| Crystal | Theory | Maximum atomic-sphere spin moment excluding 4f moments [Bohr magnetons] |
|---|---|---|
| scheelite-type TbCrO4 | r2SCAN+U | 0.80 |